LDA gives MgGeSbAs (space group I212121) (remark: doubtful: it includes the strain energy of another functional's geometry) an energy of mixing from MgGeAs2 and MgGeSb2 in the I-42d structure of 18.59 meV/atom.